First-principles data

HISS+SOC predicts that titanium monosulfide (TiS) (P-6m2, No. 187) has a lowest zone-center optical phonon frequency (negative if imaginary) of 345.1 cm⁻¹.
HSE06+D3 gives CCl3F3Ge (C2/m, No. 12) a lattice parameter along the a axis of 12.13 angstrom, a b lattice parameter of 9.454 angstrom, a c of 6.398 angstrom, a density ρ of 2.247 g/cm³, an average nearest-neighbour interatomic distance of 1.712 angstrom and a conventional unit-cell parameter β of 91.99 deg.
DFT (r2SCAN) gives TiInCuS4 (Imma, No. 74) a 450 nm reflectance of 27 %, a 550 nm reflectance of 23 %, a 633 nm reflectance of 33 % and a 650 nm reflectance of 35 %.
r2SCAN+rVV10 gives the Au (001)/CaF2 (111) (fluorite type) interface an interfacial distance of 2.65 angstrom.
r2SCAN+rVV10 predicts that La2GeI2 (0001) with a Si (111) overlayer has a shortest interatomic distance across the interface of 3.46 angstrom.
hybrid DFT (HSE06) predicts that a complex of Ti on the Si site and an interstitial N atom (Ti_Si–N_i) in 4H-silicon carbide (remark: Ti_Si–N_i can rearrange into a lower defect) has a magnetic moment (q = +2) of 1 μB, a magnetic moment (q = 0) of 1 μB and a magnetic moment (q = -1) of 0 μB.
HLE16 predicts that the (10-10) PuRb2Cl6 surface (P-3m1, No. 164) (12.5 Å thick layer) has an E_vac − E_CBM of 7.27 eV.
hybrid DFT (HSE06) gives a complex of F on the O site and a vacant Zr site (F_O–Va_Zr) in monoclinic zirconium dioxide (P21/c, No. 14) (remark: the host may rearrange around F_O–v_Zr(0); F_O–v_Zr can rearrange into a lower defect) a trap level Et − Ev (3-/0) of 1.80 eV and a trap depth Ec − Et (3-/0) of 3.41 eV.
r2SCAN+rVV10 gives C12H2AgBr2N4 (P-1) a bulk modulus B0 of 20 GPa.
DFT (r2SCAN) gives ZnCoSc2 (Cmcm, No. 63) a nearest-neighbour Sc–Co distance of 2.77 angstrom and a nearest-neighbour Sc–Zn distance of 2.78 angstrom.
DFT (r2SCAN) predicts that InGa7N8 (Cm) (at 300 K) has an a-axis phonon thermal conductivity κph of 90 W m-1 K-1, a b-axis lattice thermal conductivity of 98 W m-1 K-1 and a κL,c of 93 W m-1 K-1.
DFT (r2SCAN) predicts that CdHf (P4/nmm, No. 129) (with the lattice vectors of HfAg) has an electronic DOS in a window of about ±0.2 eV centered on the Fermi energy of 0.586 states/eV per atom, a Fermi velocity averaged over the Fermi surface of 4.434 10⁵ m/s, a C11 of 138.6 GPa, a C12 of 149.9 GPa, a C13 of 171.9 GPa and a C33 of 105.5 GPa.
DFT (r2SCAN) predicts that V4AcGd3O16 (C222, No. 21) has an energy above hull (E_hull) of 15 meV atom⁻¹, an atomisation energy per atom of 6.57 eV atom⁻¹, a density ρ of 5.57 g/cm³ and a spin-orbit-corrected formation energy per atom of -3.245 eV atom⁻¹.
hybrid DFT (HSE06) predicts that Ca on the Hf site (Ca_Hf) in non-crystalline Al25Hf12.5O62.5 (remark: this method failed its lab check; a learned potential made the glass) has a CTL standard deviation across sites, (0/-1), relative to E_VBM of 0.47 eV, a CTL standard deviation across sites, (-1/-2), relative to E_VBM of 0.27 eV and a CTL standard deviation across sites, (0/-2), relative to E_VBM of 0.20 eV.
PBEsol+U gives PtRh2DyB (P4/mmm, No. 123) an electronic DOS in a window of about ±0.2 eV centered on the Fermi energy of 0.056 states/eV per atom, an electron spin polarization in an energy window around EF of -0.95 % and a largest local magnetic moment (spin contribution) of 4.973 μB.
PBEsol+U predicts that IrS2O8 (C2/m, No. 12) (remark: has imaginary modes; without LO-TO splitting) has a highest-frequency Γ mode without LO–TO splitting of 1340 cm⁻¹.
DFT (r2SCAN) gives Sr2ScPd7P3 (I-4m2) a ρ × λ (worst axis) of 137 ×10⁻¹⁶ Ω m².
r2SCAN+rVV10 gives Na3La2PrTe6 (C2/m) (remark: 4f levels left out) an energy above hull (E_hull) of 0.0 meV atom⁻¹, a density ρ of 5.12 g/cm³ and a spin-orbit-corrected formation energy per atom of -1.610 eV atom⁻¹.
r2SCAN with the coupling to phonons gives LiN2 (R-3m, No. 166) (spin-orbit: if heavy) a r2SCAN electronic specific heat coefficient γ, including any spin-orbit correction of 3.91 mJ/(mol K²).
DFT (r2SCAN) gives AmBa2SbO6 (R-3, No. 148) an average volume of barium atoms by Bader partitioning of 23.3 Å^3, an average volume of americium atoms by Bader partitioning of 16.8 Å^3, an average volume of antimony atoms by Bader partitioning of 8.9 Å^3 and an average volume of oxygen atoms by Bader partitioning of 14.1 Å^3.
DFT (r2SCAN) predicts that Ga2PtPdBa (P4/nmm, No. 129) has a number of electrons in occupied 5p states per Ba atom of 5.9, a band center ε_5p − EF of occupied Ba states of -13.32 eV, a number of electrons in occupied 4d states per Pd atom of 9.4, a band center ε_4d − EF of occupied Pd states of -3.22 eV, a number of electrons in occupied 5d states per Pt atom of 9.1 and a band center ε_5d − EF of occupied Pt states of -3.31 eV.
DFT (r2SCAN) predicts that zhangpeishanite (barium chloride fluoride) has an average electron effective mass of 0.56 m0.
r2SCAN with hybrid band edges gives AlGaO3 on top of Ge (remark: a learned potential made the glass; this method failed its lab check) an electron tunneling barrier of 1.301 eV and a hole tunneling barrier of 3.907 eV.
DFT (r2SCAN) predicts that Ir2Ni4Fe (C2/m, No. 12) has a magnitude of the Fe spin magnetic moment with spin-orbit coupling of 3.09 μB, a magnitude of the Ni spin magnetic moment with spin-orbit coupling of 0.78 μB, a magnitude of the Ir spin magnetic moment with spin-orbit coupling of 0.55 μB and a spin contribution to the total magnetic moment with SOC of 7.00 μB per formula unit.
r2SCAN+rVV10 predicts that Ni2SnSe3 (R-3m) has an abs. cross section per particle volume (small sphere in water, 400–700 nm) of 17 μm²/μm³ and an abs. cross section per particle volume (small sphere in water, 700–1350 nm) of 5.1 μm²/μm³.
DFT (r2SCAN) predicts that MoTi2B2 (P4/mbm, No. 127) has a G of 163 GPa and a modulus of elasticity of 395 GPa.
DFT (r2SCAN) gives Ga2Zn2YLa (P3m1, No. 156) a number of electrons in occupied 5d states per La atom of 2.4, a band center ε_5d − EF of occupied La states of -2.01 eV, a number of electrons in occupied 4f states per La atom of 0.1, a band center ε_4f − EF of occupied La states of -1.51 eV, a number of electrons in occupied 4d states per Y atom of 2.2 and a band center ε_4d − EF of occupied Y states of -2.43 eV.
r2SCAN+rVV10 predicts that hexagonal CdSe (10-10) with a CaCrO4 (100) overlayer has a work of separation per unit area of 0.302 J/m^2, a shortest interatomic distance across the interface of 2.36 angstrom and a potential step due to the interface dipole of -0.167 eV.
DFT (LDA) gives CSi3 (P3m1, No. 156) an electronic DOS in a window of about ±0.4 eV centered on the Fermi energy of 0.181 states/eV per atom.
DFT (r2SCAN) gives a disordered solid solution of Dy0.833Y2.167Co2Ge4 (C2/m, No. 12) an enthalpy of mixing of 0.3 meV atom⁻¹, a regular solution parameter Ω of 0.005 eV per shared site, a non-4f contribution to the net spin moment of 0.00 Bohr magnetons per atom, a density ρ of 7.24 g/cm³ and a departure of the cell volume from Vegard's law (positive if larger) of 0.0 %.
DFT (r2SCAN) predicts that Cu12Au3Zn (P4/mmm) has a theoretical fundamental gap including spin–orbit effects of 0.00 eV.
r2SCAN+rVV10 with HSE06 band edges predicts that Dy on Cu's site in BaCuScTe2Se (Cmcm) (in the growth that favours it most) (remark: further charges may be stable) has a charge-state +2 formation energy (EF at the VB maximum) of 1.42 eV, a charge-state +1 formation energy (EF at the VB maximum) of 2.37 eV and a charge-state 0 formation energy (EF at the VB maximum) of 3.36 eV.